Calculations on Ti$_{3}$Mn$_{4}$Ga (space group P4/mmm, #123) with DFT-r2SCAN yield a 4p orbital population per Ga atom (occupied states) of 2.7 and an occupied Ga 4p band center relative to the Fermi level of -3.55 eV. With DFT-r2SCAN, we obtain for LuICl2 (space group C2/m) a band gap E$_{g}$ neglecting spin-orbit coupling (r2SCAN) of 3.97 eV.